* Mg1 Ni1 O3 in R-3, #148, p-type carriers: r2SCAN+U with spin–orbit coupling Seebeck coefficient S at T = 600 K and doping concentration 1e+18 cm⁻³ 874 μV/K, Seebeck coefficient S at T = 600 K and doping concentration 1e+19 cm⁻³ 676 μV/K, Seebeck coefficient S at T = 600 K and doping concentration 1e+20 cm⁻³ 478 μV/K, Seebeck coefficient S at T = 600 K and doping concentration 1e+21 cm⁻³ 280 μV/K
* amorphous TeO2, interstitial H, mean over sites, Fermi level at the valence band's top, against H2 molecules: HSE06 (remark: this method failed its lab check; a learned potential made the glass) formation energy of the +1 charge state -2.77 eV, formation energy of the 0 charge state 0.30 eV, formation energy of the -1 charge state 2.20 eV
* 1T'-MoTe2, Ca in dilute solid solution: r2SCAN+rVV10 (remark: it replaces Mo; with a chemical potential of -0.87 eV for the replaced atom) solution energy relative to the elemental solute -0.94 eV
* C2 Re3 W1 in P3m1, #156: r2SCAN, from the Fermi surface average plasma frequency 4.11 eV
* Cr1 N5 Ti3 V1 in R3m, #160, ε_biax = +1% in the (0001) plane: MGGAC magnetic moment 0.3 Bohr magnetons per atom
* Eu1 P1 Pd1 in P6_3/mmc, #194: r2SCAN imaginary part of the interband dielectric function at 3 eV 5.1, imaginary part of the interband dielectric function at 5 eV 6.6
* Cu1 Ni1 Ti1 in I4mm, #107: r2SCAN magnetic moment 0.0 Bohr magnetons per atom
* Ga5 In1 N6 in P-4m2, #115, temperature: 300: Boltzmann equation in PET-MAD, on a structure that the potential relaxed and DFT didn't ratio of coherences' conductivity κC to total lattice thermal conductivity at 300 K (Boltzmann equation, machine-learned force field) 0.16 %, 4-phonon scattering normalised by total scattering for heat-transporting modes at 300 K (phonon Boltzmann equation, MLFF) 4.7 %, MLIP-BTE mean free path Λ50 at 50% thermal conductivity accumulation at 300 K 148.3 nm, phonon thermal conductivity along a at 300 K from the BTE with MLIP force constants 112.62 W/(m K), MLIP-BTE κl ∥ b at 300 K 112.62 W/(m K), lattice thermal conductivity along [001] at 300 K obtained by solving the BTE with MLIP force constants 61.50 W/(m K)
* Li2Pb2WO6 in P-3: r2SCAN+rVV10 shifted to the HSE06 gap long-wavelength index of refraction 2.21, ε_inf 4.88, 589 nm refractive index 2.32, optical birefringence (λ → ∞) 0.034, Δn at 589 nm 0.033, Abbe number 15
* C2 Li1 Lu1 N4 in Pbcn, #60: r2SCAN with spin–orbit coupling SOC-induced valence-band spin splitting 0.00 meV, k-linear spin-splitting coefficient of the valence band 0.00 eV Å, spin-splitting energy ΔE (CB) 0.00 meV, spin-splitting coefficient αCB 0.00 eV Å
* Li1 Na1 Se1 in P4/nmm, #129: DD-r2SCANH calculated Eg (direct) 4.360 eV
* Cl4 K2 Pb1 in C2/m, #12, with the lattice vectors of Rb2PbCl4: HSE06 calculated electronic band gap 4.2 eV
* RbSmSe2 (0001)/BaHCl (001): r2SCAN+rVV10 ideal work of separation (W_sep) 0.128 J/m2, shortest distance across the interface 3.55 Å, interface dipole -0.410 eV
* melt-quenched amorphous SiC (2.86 g/cc): r2SCAN+rVV10 (remark: a learned potential made the glass) high-frequency relative permittivity (ε∞) 8.60, static dielectric constant (electronic + ionic) 13.7
* Li1 Ta1 Ti2 in P4/mmm, #123, with the lattice vectors of Ti2TaZn: r2SCAN ab-plane ρ × λ 7.522 10⁻¹⁶ Ω m², c-axis resistivity–mean free path product 13.27 10⁻¹⁶ Ω m²
* Ca3 Mg1 O4 in Cmmm, #65, Ti_{Mg} defect: the study of a defect in HSE06 (with r2SCAN's lattice and size correction) donor ionisation energy EC − ED calculated with HSE06 1.41 eV, defect acceptor ionization energy EA − EV calculated with HSE06 5.23 eV, distance of the deepest charge transition level from the closer band edge, calculated with HSE06 2.65 eV